Computed values

## Zr4BTe4 (C2/m)
DFT-PBEsol results
volume of the unit cell (18 atoms): 420.3 Å³

## MgCd3Te4 (P3m1)
DFT (LDA) results
volume of the unit cell: 263.5 Å³
number of formula units Z: 1

## lithium copper fluoride Li3CuF6 (Pna21)
DFT-r2SCAN results
volume of the unit cell (Z = 4): 388.8 Å³

## V4N3 (R-3m)
PET-MAD-S 1.6 (machine-learned potential) results
volume of the unit cell (hexagonal axes, Z = 3): 197.0 Å³

## MgSc3Ru2Ir2Zn4 (Cm)
PET-OMat-S (machine-learned potential) results
volume of the unit cell (Z = 2): 381.8 Å³

## Ho(SO4)F (Pnma)
DFT-r2SCAN results
volume of the unit cell (Z = 4): 361.5 Å³

## O'3-NaMnO2
MACE-MPA-0 (machine-learned potential) results
remark: not the ground state
volume of the unit cell (Z = 2): 91.78 Å³

## nickel oxide Ni2O3 (Ia-3)
SevenNet-0 (machine-learned potential) results
volume of the unit cell: 795.8 Å³
number of formula units Z: 16

## WRu (R-3m)
DFT-PBEsol results
volume of the unit cell (hexagonal axes): 87.54 Å³
number of atoms in the cell: 6
volume per atom: 14.59 Å³

## nickel platinum sulfide NiPtS2 (P42/m)
DFT-PBE results
volume of the unit cell: 257.8 Å³
number of formula units Z: 4

## magnesium mercury sulfide MgHg2S3 (Immm)
DFT-r2SCAN results
volume of the unit cell: 242.5 Å³
number of atoms in the cell: 12

## copper manganese oxide CuMnO2 (C2/m)
optB86b-vdW results
volume of the unit cell: 91.36 Å³
number of atoms in the cell: 8